Calculated properties

Crystal & Space group & Case & Method & Remark & E$_{form}$ [eV] \\
\hline
orthorhombic TiAl$_5$ & Cmmm & $\mathrm{Vac_{Ti}}$[0] defect, supercell of 36 atoms, under aluminum-rich conditions & LDA & doubtful: it includes the strain energy of another functional's geometry & 0.17 \\
Cd2Hg2SeTe3 & Pmm2 & neutral Te vacancy (site 2 of 2), 32-atom cell, from the pure elements & SevenNet-0 (machine-learned potential) & - & 1.46 \\
tetragonal ordered In$_{0.25}$Al$_{0.75}$Sb & I$\bar{4}$2m & $\mathrm{Li_{i}}$[0] defect, 32-atom host supercell, chemical potentials taken from the elemental phases & r2SCAN+SOC & doubtful: it includes the strain energy of another functional's geometry & 0.36 \\
Mo5B2P & I4/mcm & neutral Mo vacancy, site 4c at 0 0 0, Mo-rich & r²SCAN & - & 1.14 \\
In2Ga6As3Sb5 & Fmm2 & neutral Ga-on-In antisite, 32-atom cell, from the pure elements & r²SCAN & - & -0.02 \\
monoclinic Mo$_2$S$_3$ & P2$_1$/m & $\mathrm{Vac_{S}}$[0] defect, 2e (0.97, 0.25, 0.66), S-rich environment & r²SCAN & - & 2.87 \\
orthorhombic VCrB$_2$ & Amm2 & $\mathrm{Va_{B}}$[0] defect (site 2 of 2), 28-atom host supercell, chemical potentials taken from the elemental phases & rMS-RPBEl & doubtful: it includes the strain energy of another functional's geometry & 2.05 \\
orthorhombic Ta$_5$W & Cmmm & $\mathrm{Vac_{W}}$[0] defect, supercell of 24 atoms, under tantalum-rich conditions & TM & doubtful: it includes the strain energy of another functional's geometry & 3.56 \\
monoclinic AlNbO$_4$ & C2/c & $\mathrm{H_{i}}$[0] defect, 24-atom host supercell, chemical potentials taken from the elemental phases & MS1 & doubtful: it includes the strain energy of another functional's geometry & 1.06 \\
LiBa3Nb2O9 & P-3m1 & neutral O vacancy (next to 1 Li and 1 Nb), 30-atom cell, from the pure elements & r²SCAN & - & -0.61 \\
monoclinic Zr$_2$S$_3$ & C2/m & $\mathrm{Vac_{Zr}}$[0] defect (site 3 of 3), supercell of 30 atoms, under sulfur-rich conditions & r2SCAN+D3(BJ)-ATM & - & -1.93 \\
monoclinic V$_7$Al$_{45}$ & C2/m & $\mathrm{Va_{V}}$[0] defect, under V-rich conditions, 8j site with fractional coordinates 0.09, 0.33, 0.42 & r²SCAN & - & 1.85 \\
rhombohedral ordered YGa$_{1.5}$Al$_{1.5}$ & R$\bar{3}$m & $\mathrm{Al_{Ga}}$[0] defect, 32-atom host supercell, chemical potentials taken from the elemental phases & GGA-PBEsol & - & 0.15 \\
MgCd3Zn2O6 & Cm & neutral Cd-on-Zn antisite (site 1 of 2), 24-atom cell, from the pure elements & r²SCAN & - & 1.17 \\
orthorhombic In$_2$GaBSb$_4$ & Pmm2 & $\mathrm{Ga_{In}}$[0] defect, 32-atom host supercell, chemical potentials taken from the elemental phases & MS-PBEl & doubtful: it includes the strain energy of another functional's geometry & -0.20 \\
Fe3Co2Pt3Ni4 & Pm & neutral Ni vacancy (next to 3 Co, 4 Fe, 3 Ni and 2 Pt), 24-atom cell, from the pure elements & MACE-MPA-0 (machine-learned potential) & - & 1.75 \\
YIn3Te4 & R-3m & neutral In vacancy (site 2 of 2), 32-atom cell, from the pure elements & LDA & doubtful: it includes the strain energy of another functional's geometry & 0.38 \\
LaAg3In2 & P63/mmc & neutral La-on-In antisite, 36-atom cell, from the pure elements & SevenNet-l3i5 (machine-learned potential) & - & 0.13 \\
monoclinic BaLaAuTe$_3$ & P2$_1$/m & $\mathrm{Li_{i}}$[0] defect, 24-atom host supercell, chemical potentials taken from the elemental phases & HSE & doubtful: it includes the strain energy of another functional's geometry & -0.40 \\
TiNi9Zn2 & P4/mmm & neutral Ni vacancy (site 3 of 4), 48-atom cell, from the pure elements & r²SCAN & - & 1.57 \\
Al2GeS & I-42d & neutral Ge vacancy, Ge-rich & r²SCAN & - & 2.44 \\
hexagonal LaAg$_3$Zn$_2$ & P6/mmm & $\mathrm{Vac_{La}}$[0] defect, 36-atom host supercell, chemical potentials taken from the elemental phases & r²SCAN & - & 2.53 \\
La3Ni2B2N3 & I4/mmm & neutral La vacancy, site 4e at 0 0 0.37, La-rich & r²SCAN & - & 3.85 \\
orthorhombic Ca$_2$IrO$_4$ & Cmmm & $\mathrm{Vac_{Ca}}$[0] defect, 28-atom host supercell, chemical potentials taken from the elemental phases & GGA-PBEsol & - & 5.86 \\
MgZn5S5Se & R3m & neutral S vacancy (site 4 of 5), 36-atom cell, from the pure elements & r²SCAN & - & 4.25 \\
monoclinic HgO & C2/c & $\mathrm{Vac_{Hg}}$[0] defect, supercell of 36 atoms, under mercury-rich conditions & HSE06+D3(BJ) & doubtful: it includes the strain energy of another functional's geometry & 2.89 \\
pyrochlore Lu$_2$Ru$_2$O$_7$ & - & $\mathrm{Vac_{O}}$[0] defect, 48f (0.41, 0.12, 0.12), under oxygen-rich growth conditions & r²SCAN & - & 3.88 \\
orthorhombic CdZnGeO$_4$ & Cmcm & $\mathrm{Zn_{Cd}}$[0] defect, 28-atom host supercell, chemical potentials taken from the elemental phases & r2SCAN+D3(BJ) & - & -0.08 \\
tetragonal PdAu$_9$Ag$_2$ & P4/mmm & $\mathrm{Vac_{Au}}$[0] defect (site 3 of 4), 24-atom host supercell, chemical potentials taken from the elemental phases & PET-OMat-S (machine-learned potential) & - & 0.58 \\
hexagonal YInO$_3$ & P6$_3$cm & $\mathrm{Vac_{Y}}$[0] defect, under Y-rich growth conditions, 2a site at x = 0, y = 0, z = 0 & r²SCAN & - & 14.33 \\
AcAuAsH & P3m1 & neutral Ac vacancy, 32-atom cell, from the pure elements & r²SCAN & - & 5.70 \\
Co3NiSiGe & Pmn21 & neutral Si vacancy, 24-atom cell, from the pure elements & PET-OMat-S (machine-learned potential) & - & 2.73 \\